First-principles data

According to r2SCAN, tetragonal Zr4W [I4/m] (constrained to the Ta4W lattice) has a wavenumber of the lowest-lying optical phonon at the Brillouin zone centre (negative if imaginary) of 121.1 1/cm.